MgMn3SeTe3 (space group C2) by AM05 -> cell volume 464.8 Å³, number of formula units Z 2, volume per atom 29.05 Å³